{"compound": "MgHgS2", "space_group": "P-4m2", "method": "PET-OMAD-S (machine-learned potential)", "unit cell volume [Å³]": 95.22, "number of formula units Z": 1}
{"compound": "monoclinic Nb₆C₅", "method": "PET-OMAD-S (machine-learned potential)", "unit cell volume [Å³]": 263.2, "number of atoms in the cell": 22}
{"compound": "HfRuGe", "space_group": "P6̄2m, hexagonal", "method": "PET-OMat-S (machine-learned potential)", "unit cell volume [Å³]": 148.0, "number of formula units Z": 3}
{"compound": "Sr3Cd6Sb4P2", "space_group": "C2/m", "method": "r2SCAN+rVV10", "unit cell volume (30 atoms) [Å³]": 839.1, "volume per atom [Å³]": 27.97}
{"compound": "Sc₅SeP₄", "space_group": "R3̄m, rhombohedral", "method": "r2SCAN+D3(BJ)-ATM", "unit cell volume (hexagonal axes, Z = 3) [Å³]": 566.3}
{"compound": "Cs₄AuCuAs₂", "space_group": "C2/m, monoclinic", "method": "PET-OMat-S (machine-learned potential)", "unit cell volume (Z = 2) [Å³]": 595.6, "volume per atom [Å³]": 37.23}
{"compound": "Sn₃Se₂Te", "space_group": "P3̄m1, trigonal", "method": "DFT (PBE)", "unit cell volume [Å³]": 175.6, "number of atoms in the cell": 6}
{"compound": "InGaSe₂", "space_group": "R3m, rhombohedral", "method": "DFT-LDA", "unit cell volume (hexagonal axes) [Å³]": 309.4, "number of formula units Z": 3, "volume per atom [Å³]": 25.78}